crystal & symmetry & functional & computed band gap [eV] \\
\hline
KSbP$_2$Se$_6$ & No. 4 & HSE06 hybrid DFT & 2.58 \\